Computed values

r2SCAN+DMFT at 600 K with a fixed double counting run on Fe3RuAl4 (space group I4/mmm), double counting: fixed, bands: r2scan, kelvin: 600 finished: smaller of the magnetic-ion shares of the valence and conduction band edge states in DMFT, taken as 0 when no gap exists or a wide band sets it = 0.00 %, electronic heat capacity coefficient by DMFT = 42.4 mJ/(mol K²)
PBEsol+DMFT at 600 K with a fixed double counting run on Tm5Co2Ag (space group I4/mcm) (remark: 4f levels left out) finished: smaller of the magnetic-ion shares of the valence and conduction band edge states in DMFT, taken as 0 when no gap exists or a wide band sets it = 0.00 %, electronic heat capacity coefficient by DMFT = 17.6 mJ/(mol K²)
PBEsol+DMFT at 600 K with a fixed double counting run on Cr4CH3 (space group Pm-3m), double counting: fixed, bands: pbesol, kelvin: 600 finished: smaller of the magnetic-ion shares of the valence and conduction band edge states in DMFT, taken as 0 when no gap exists or a wide band sets it = 0.00 %, electronic heat capacity coefficient by DMFT = 27.2 mJ/(mol K²)
r2SCAN+DMFT at 600 K with a fixed double counting run on Ti4CoSb2 (space group I4/mcm) finished: smaller of the magnetic-ion shares of the valence and conduction band edge states in DMFT, taken as 0 when no gap exists or a wide band sets it = 0.00 %, electronic heat capacity coefficient by DMFT = 9.38 mJ/(mol K²)
r2SCAN+DMFT at 600 K with a fixed double counting run on Ni4AlSi3 (space group P-6m2), double counting: fixed, bands: r2scan, kelvin: 600 finished: smaller of the magnetic-ion shares of the valence and conduction band edge states in DMFT, taken as 0 when no gap exists or a wide band sets it = 0.00 %, electronic heat capacity coefficient by DMFT = 4.0 mJ/(mol K²)
PBEsol+DMFT at 600 K with a fixed double counting run on Ti2Ge (space group I4/mcm), double counting: fixed, bands: pbesol, kelvin: 600 finished: smaller of the magnetic-ion shares of the valence and conduction band edge states in DMFT, taken as 0 when no gap exists or a wide band sets it = 0.00 %, electronic heat capacity coefficient by DMFT = 4.44 mJ/(mol K²)
PBEsol+DMFT at 600 K with a fixed double counting run on Zr2Co2In (space group P4/mbm) finished: smaller of the magnetic-ion shares of the valence and conduction band edge states in DMFT, taken as 0 when no gap exists or a wide band sets it = 0.00 %, electronic heat capacity coefficient by DMFT = 19.15 mJ/(mol K²)
PBEsol+DMFT at 600 K with a fixed double counting run on Ti5GaSb2 (space group I4/mcm) finished: smaller of the magnetic-ion shares of the valence and conduction band edge states in DMFT, taken as 0 when no gap exists or a wide band sets it = 0.00 %, electronic heat capacity coefficient by DMFT = 16.16 mJ/(mol K²)
r2SCAN+DMFT at 600 K with a fixed double counting run on CoBe4Ga (space group F-43m), double counting: fixed, bands: r2scan, kelvin: 600 finished: smaller of the magnetic-ion shares of the valence and conduction band edge states in DMFT, taken as 0 when no gap exists or a wide band sets it = 0.00 %, electronic heat capacity coefficient by DMFT = 3.6 mJ/(mol K²)
r2SCAN+DMFT at 600 K with a fixed double counting run on Lu2Ru (space group I4/mcm) finished: smaller of the magnetic-ion shares of the valence and conduction band edge states in DMFT, taken as 0 when no gap exists or a wide band sets it = 0.00 %, electronic heat capacity coefficient by DMFT = 3.57 mJ/(mol K²)
r2SCAN+DMFT at 600 K with a fixed double counting run on Ti4As3 (space group I-43d) finished: smaller of the magnetic-ion shares of the valence and conduction band edge states in DMFT, taken as 0 when no gap exists or a wide band sets it = 0.00 %, electronic heat capacity coefficient by DMFT = 19.11 mJ/(mol K²)
PBEsol+DMFT at 600 K with a fixed double counting run on Ti8Nb (space group C2/m), double counting: fixed, bands: pbesol, kelvin: 600 finished: smaller of the magnetic-ion shares of the valence and conduction band edge states in DMFT, taken as 0 when no gap exists or a wide band sets it = 0.00 %, electronic heat capacity coefficient by DMFT = 32.58 mJ/(mol K²)
r2SCAN+DMFT at 600 K with a fixed double counting run on CoB (cobalt monoboride) (space group Cmcm), double counting: fixed, bands: r2scan, kelvin: 600 finished: smaller of the magnetic-ion shares of the valence and conduction band edge states in DMFT, taken as 0 when no gap exists or a wide band sets it = 0.00 %, electronic heat capacity coefficient by DMFT = 1.8 mJ/(mol K²); vs measured: CoB (Pnma): Sommerfeld coefficient 0.66 mJ/(mol K²)
PBEsol+DMFT at 600 K with a fixed double counting run on LiMgCr6GaC3 (space group Ama2), double counting: fixed, bands: pbesol, kelvin: 600 finished: smaller of the magnetic-ion shares of the valence and conduction band edge states in DMFT, taken as 0 when no gap exists or a wide band sets it = 0.00 %, electronic heat capacity coefficient by DMFT = 66 mJ/(mol K²)
r2SCAN+DMFT at 600 K with a fixed double counting run on Co2Ti3N3 (space group I4/mmm), double counting: fixed, bands: r2scan, kelvin: 600 finished: smaller of the magnetic-ion shares of the valence and conduction band edge states in DMFT, taken as 0 when no gap exists or a wide band sets it = 0.00 %, electronic heat capacity coefficient by DMFT = 118.4 mJ/(mol K²)
r2SCAN+DMFT at 600 K with a fixed double counting run on Mg3VCoNi (space group F-43m), double counting: fixed, bands: r2scan, kelvin: 600 finished: smaller of the magnetic-ion shares of the valence and conduction band edge states in DMFT, taken as 0 when no gap exists or a wide band sets it = 0.00 %, electronic heat capacity coefficient by DMFT = 15.6 mJ/(mol K²)